Calculated properties

DFT (r2SCAN) gives RbSr₃Nb₈O₁₆ (P2₁/m, #11) a magnetic moment of 0.00 μB per formula unit. DFT (r2SCAN) predicts that V₂RuRh₃ (P2/m, #10) has a total magnetic moment of 0.00 μB per formula unit. r2SCAN+D3(BJ) gives Mo₂VSe₄Te₂ (P3m1, #156) (remark: another spin order may be lower) a net magnetic moment of 1.00 μB/formula unit. DFT (r2SCAN) gives ScHfOsAl (F-43m, #216) a magnetic moment of 0.00 μB/formula unit. DFT (r2SCAN) gives YbHgPb (P63/mmc) a magnetic moment of 0.00 μB/formula unit. r2SCAN+U gives K₂NiF₅ (Pnma, #62) a net moment of 0.00 μB/formula unit. DFT (r2SCAN) predicts that YN (P63/mmc) has a magnetic moment of 0.00 μB per formula unit. DFT (r2SCAN) gives Li₄GeO₃(O₂) (Pm, #6) a total magnetization per formula unit of 0.00 Bohr magnetons. hybrid DFT (HSE06) predicts that GdYIr₃Ga (R3m, #160) has a total magnetization per formula unit of 7.08 Bohr magnetons. r2SCAN+rVV10 gives CsBr2Cl (Pmn21) a total magnetic moment per formula unit of 0.00 μB. DFT (PBE) gives Pt₅InAs (P4/mmm, #123) a total magnetization per formula unit of 0.00 Bohr magnetons. DFT (PBEsol) predicts that SrMnZrN₃ (P2₁/m, #11) (remark: other calculations of this phase find no net moment) has a net magnetic moment of 1.39 μB/formula unit. DFT (r2SCAN) predicts that Ca₆MnN₅ (P6₃/mcm, #193) has a magnetic moment of 0.00 μB per formula unit. r2SCAN+U predicts that BaCrP₂O₇ (P-1, #2) has a magnetic moment per formula unit of 0.00 μB. DFT (PBEsol) gives VS (Fm-3m) (remark: not the ground state) a total spin moment per formula unit of 1.68 μB. HSE06+D3 gives cubic BaZrO₃ (Pm-3m, #221) a magnetic moment per formula unit of 0.00 μB. DFT (PBE) predicts that V₃P₂Se₃ (P-62m, #189) (remark: another spin order may be lower) has a total magnetic moment of 2.55 μB per formula unit. DFT (r2SCAN) predicts that Ti₄InSb (C2/m, #12) has a magnetic moment per formula unit of 0.00 μB. r2SCANh predicts that RhVO₄ (P2₁, #4) has a total magnetic moment per formula unit of 0.00 μB. DFT (PBEsol) gives TiFeCoNi (Pmm2, #25) (remark: another spin order may be lower) a total magnetic moment of 3.28 μB per formula unit. r2SCAN+U gives Ce₅AsTe₂F₈ (R3m, #160) (remark: the magnetic order is undecided) a magnetic moment of 1.00 μB per formula unit. DFT (r2SCAN) gives Gd₃RhAu₂In₃ (P-62m, #189) a total spin moment per formula unit of 0.00 μB. DFT (r2SCAN) predicts that Ti₅Si₄ (Pnma, #62) has a total magnetic moment of 0.00 μB per formula unit. rev-vdW-DF2 gives Zn₇Sb₁₆TeF₆₄ (C2/m, #12) a net moment per formula unit of 0.00 μB. DFT (PBEsol) gives NaPdAl₄As₂ (R-3m, #166) a net magnetic moment of 0.00 μB/formula unit. DFT (PBEsol) gives Fe₃GeS₄O (P-6m2, #187) (remark: another spin order may be lower) a magnetic moment per formula unit of 10.86 μB. DFT (PBE) predicts that FeAu₂Ni₄ (R-3m, #166) (remark: another spin order may be lower) has a magnetic moment per formula unit of 5.29 μB. DFT (r2SCAN) gives Ba3Sc2O6 (I4/mmm) a net magnetic moment of 0.00 μB per formula unit. DFT (r2SCAN) predicts that Ti₂Ru₃Sn₂ (R3m, #160) has a total magnetic moment of 0.00 μB per formula unit. r2SCAN+rVV10 predicts that Al4Ge3Sb4SiO24 (Pmm2) has a net moment of 0.00 μB/formula unit. DFT (r2SCAN) gives KSrNiO₃ (Cmce, #64) a total magnetization per formula unit of 0.00 Bohr magnetons. DFT (PBE) gives ReMn2 (Fd-3m) a total spin moment of 0.00 μB per formula unit.